Ga8O18B4 (space group Cm); strained cells' stresses (r²SCAN); longitudinal modulus, as AMSET was given it: 239 GPa
GaAlSb2 (space group R3m); strained cells' stresses (r²SCAN+rVV10); longitudinal modulus, as AMSET was given it: 101 GPa